DFT results

DFT-PBEsol run on BiInCuPd in No. 156 finished: unit cell volume (Z = 1) = 80.41 Å³, volume per atom = 20.10 Å³
DFT (r2SCAN) run on Mn6CoCa3O16 in No. 8 finished: volume of the conventional unit cell (52 atoms) = 577.7 Å³, volume per atom = 11.11 Å³
DFT (LDA) run on Bi4S3Te3 in No. 12 finished: volume of the unit cell = 593.7 Å³, number of formula units Z = 2
hybrid DFT (HSE06) run on MnCd2Te3 in No. 186 (remark: not the ground state) finished: unit cell volume (12 atoms) = 414.2 Å³
DFT-PBEsol run on Sr4N2FCl in No. 166 finished: cell volume (hexagonal axes, Z = 3) = 490.7 Å³
DFT (r2SCAN) run on AlNiGe in No. 216 finished: volume of the unit cell = 174.7 Å³, number of atoms in the cell = 12
hybrid DFT (HSE06) run on Sc4AgNi2Cd in R-3m finished: unit cell volume (hexagonal axes, 24 atoms) = 442.5 Å³
DFT (r2SCAN) run on ZnAgScY in No. 216 finished: volume of the unit cell = 341.4 Å³, number of formula units Z = 4, volume per atom = 21.34 Å³
rVV10 run on CaH2Te2 in No. 164 finished: volume of the conventional unit cell = 136.0 Å³, number of formula units Z = 1
r2SCAN+rVV10 run on ScSr3SbSe3 in No. 123 finished: unit cell volume = 232.3 Å³, number of formula units Z = 1
hybrid DFT (HSE06) run on Ni4BSi in No. 123 finished: unit cell volume (6 atoms) = 63.58 Å³, volume per atom = 10.60 Å³
DFT (r2SCAN) run on Ga2Sr3P4 in No. 15 finished: unit cell volume (Z = 4) = 898.6 Å³
DFT-PBE run on HfCaLi2F8 in No. 82 finished: volume of the unit cell = 284.2 Å³, number of atoms in the cell = 24
DFT-PBE run on AuNa5Sb2 in No. 166 finished: unit cell volume (hexagonal axes) = 671.9 Å³, number of formula units Z = 3
MACE-MPA-0 (machine-learned potential) run on SnGe2SiO8 in Immm finished: unit cell volume = 240.4 Å³, number of formula units Z = 2
PET-MAD-S 1.6 (machine-learned potential) run on Nb2TaGe2 in No. 127 finished: volume of the conventional unit cell (Z = 2) = 165.6 Å³
PET-OMat-S (machine-learned potential) run on Ti2CuTe4 in No. 12 finished: unit cell volume (Z = 2) = 338.1 Å³, volume per atom = 24.15 Å³
DFT (r2SCAN) run on Ho4FeGa12 in Im-3m finished: conventional cell volume (Z = 2) = 614.4 Å³, volume per atom = 18.07 Å³
hybrid DFT (HSE06) run on V2GeN in P63/mmc finished: cell volume V = 91.20 Å³, number of atoms in the cell = 8
DFT (r2SCAN) run on Ti4Fe5Ga in P4/mmm finished: unit cell volume (Z = 1) = 125.1 Å³, volume per atom = 12.51 Å³
DFT (r2SCAN) run on FeNa5O3 in No. 36 finished: unit cell volume (36 atoms) = 538.6 Å³
DFT (r2SCAN) run on Heusler MnCo2Si in No. 225 finished: unit-cell volume (16 atoms) = 174.1 Å³, volume per atom = 10.88 Å³
DFT (r2SCAN) run on SnZr2 in No. 65 finished: unit cell volume (12 atoms) = 267.4 Å³, volume per atom = 22.29 Å³
DFT (r2SCAN) run on Cd2GeS4 in No. 121 finished: volume of the unit cell (Z = 2) = 355.7 Å³